{"compound": "In2O6BrCl", "space_group": "R3m", "method": "PBEsol", "lowest zone-centre optic mode frequency (negative when imaginary) [cm⁻¹]": 26.85, "average ε∞": 4.005, "polarization-averaged long-wavelength refractive index": 2.001, "Δn (ne − no)": -0.197}
{"compound": "CaCuLaNi", "space_group": "Amm2", "system": "-4.5% uniaxial strain along [001], other dimensions held", "method": "r²SCAN", "lowest zone-centre optic mode frequency (negative when imaginary) [cm⁻¹]": 81.91}
{"compound": "AgAlSe2", "space_group": "P-4m2", "system": "-0.75% biaxial strain in the (001) plane", "method": "r²SCAN", "lowest zone-centre optic mode frequency (negative when imaginary) [cm⁻¹]": 47.07, "κl,avg (300 K) [W/mK]": 1.596, "κL (⊥ c, 300 K) [W/mK]": 1.921, "lattice thermal conductivity in the c direction at 300 K [W/mK]": 0.944, "Tr(κL)/3 at 300 K with zero isotopic mass variance [W/mK]": 1.603}
{"compound": "HKSe", "space_group": "R3m", "method": "r²SCAN", "lowest zone-centre optic mode frequency (negative when imaginary) [cm⁻¹]": 91.34}
{"compound": "Al2As4Ga3P", "space_group": "R3m", "system": "-2.4% uniaxial strain along [11-20]", "method": "PBEsol", "lowest zone-centre optic mode frequency (negative when imaginary) [cm⁻¹]": 44.31}
{"compound": "Al5As2P2Sb", "space_group": "I-4m2", "method": "GFN1-xTB (tight binding)", "lowest zone-centre optic mode frequency (negative when imaginary) [cm⁻¹]": -37.03}
{"compound": "Ba2MnTeO6", "space_group": "Fm-3m", "system": "+1.5% biaxial strain in the (001) plane", "method": "r²SCAN", "remark": "not the ground state", "lowest zone-centre optic mode frequency (negative when imaginary) [cm⁻¹]": 99.32}
{"compound": "IrMg6Rh2", "space_group": "P-3m1", "method": "PBEsol", "lowest zone-centre optic mode frequency (negative when imaginary) [cm⁻¹]": 73.42, "ab-plane electron-phonon resistivity at 300 K [uOhm cm]": 9.035, "phonon resistivity ρph parallel to c at T = 300 K [uOhm cm]": 14.74, "total EPC strength λ": 0.202, "mean free path le of conduction electrons at 300 K [nm]": 15.32}
{"compound": "GaLiPtZr", "space_group": "F-43m", "system": "+4.5% biaxial strain in the (001) plane", "method": "PBEsol", "lowest zone-centre optic mode frequency (negative when imaginary) [cm⁻¹]": 137.5}
{"compound": "N3Sc2Sn", "space_group": "P-3m1", "method": "PET-OMAD-S (machine-learned potential)", "lowest zone-centre optic mode frequency (negative when imaginary) [cm⁻¹]": 121.4}
{"compound": "Na3SbTe4", "space_group": "I-43m", "method": "SevenNet-l3i5+D3(BJ) (machine-learned potential)", "lowest zone-centre optic mode frequency (negative when imaginary) [cm⁻¹]": 23.98}
{"compound": "Hf2Si", "space_group": "I4/mcm", "method": "r²SCAN", "lowest zone-centre optic mode frequency (negative when imaginary) [cm⁻¹]": 110.7}
{"compound": "As2In4PSb", "space_group": "P-4m2", "method": "PBEsol", "lowest zone-centre optic mode frequency (negative when imaginary) [cm⁻¹]": 36.40}
{"compound": "Si2Ta", "space_group": "Fddd", "system": "+6.75% shear strain between [100] and [001]", "method": "r²SCAN", "lowest zone-centre optic mode frequency (negative when imaginary) [cm⁻¹]": 144.4}
{"compound": "NbNi2Zn3", "space_group": "P4/mmm", "method": "PBEsol", "lowest zone-centre optic mode frequency (negative when imaginary) [cm⁻¹]": 119.4}
{"compound": "BaCsH6Ir", "space_group": "F-43m", "method": "PBEsol", "lowest zone-centre optic mode frequency (negative when imaginary) [cm⁻¹]": 70.53, "average ε∞": 3.721, "polarization-averaged long-wavelength refractive index": 1.929, "Δn (ne − no)": 0.000}